Computed values

* tetragonal Ta₂Ni (110) deposited on tetragonal Ca₃BN₃ (110): r2SCAN+rVV10 with HSE06 band edges (remark: this method failed a lab check: a barrier's change between two metals on one substrate) n-type Schottky barrier -0.15 eV, p-type Schottky barrier 1.44 eV
* Al17O21N3 (P1), N on Al's site, site 1a at 0.74 0.37 0.51, in the growth that favours it most: r2SCAN with HSE06 band edges (remark: further charges may be stable) E_f(q = +1, E_F = E_VBM) 5.77 eV, E_f(q = 0, E_F = E_VBM) 6.85 eV, E_f(q = -1, E_F = E_VBM) 10.09 eV, E_f(q = -2, E_F = E_VBM) 13.86 eV, E_f(q = -3, E_F = E_VBM) 17.71 eV, E_f(q = -4, E_F = E_VBM) 23.34 eV